With HSE06, we obtain for Ba2LaSbO6 (C2/m) an electronic permittivity of 3.84, a refractive index of 1.96, a birefringence of 0.017, a reflectance below the gap of 0.105 and an electronic polarisability of 18.8 Å³ per formula unit.
With r2SCAN, we obtain for BaCu2Al (P63/mmc) an elastic constant (C11) of 124 GPa, an elastic constant (C12) of 43.4 GPa, an elastic constant (C13) of 17.6 GPa, an elastic constant (C33) of 91.8 GPa and an elastic constant (C44) of 8.2 GPa.
Experimentally, MoS2 (molybdenite, P63/mmc) has a refractive index of 4.7 (at 589.3 nm). With rev-vdW-DF2, we obtain for MoS2 (P-6m2) an onset of strong absorption (10 per μm) of 1.888 eV, a reflectance at 589 nm of 42.45 %, a refractive index at 589 nm of 4.644, a refractive index at 193 nm of 1.432 and an extinction coefficient at 193 nm of 2.199.
Calculations on a cadmium atom occupying a calcium lattice site (CdCa) (site 1 of 3) in Ca6Si2O (P2_1/c) (1 in every 24 substituted) with LDA yield a calculated gap between filled and empty levels of 0.000 eV.
With r2SCAN with HSE06's shift, we obtain for Si59B26N15 glass (density 2.320 g/cm³) (remark: a learned potential made the glass; this method failed a lab check: refractive index) a refractive index at 633 nm of 3.468.
With r2SCAN, we obtain for Cs2Al2Si3O10 (Fdd2) an electron Frohlich coupling of 4.53, an electron polaron binding of 156 meV, an electron polaron mass of 1.4 m_e, a hole Frohlich coupling of 13.3 and a mean longitudinal polar phonon of 32 meV.
Calculations on the monoclinic Sr2Ru3O10 (100)/monoclinic AlWO4 (20-1) interface with r2SCAN+rVV10 with HSE06 band edges (remark: this method failed a lab check: a barrier's change between two metals on one substrate) yield an electron barrier of 0.32 eV and a hole barrier of 2.01 eV.
With r2SCAN shifted to the HSE06 gap, we obtain for Cu2(OH)3Cl (P21/c) an onset of direct absorption at 1 per μm of 3.88 eV, a calculated onset above band gap of 0.04 eV, an onset of direct absorption at 10 per μm of 4.22 eV, a direct absorption at 589 nm of 0.00 per μm and an efficiency of an ideal solar cell 0.5 μm thick by direct absorption of 0.1 %.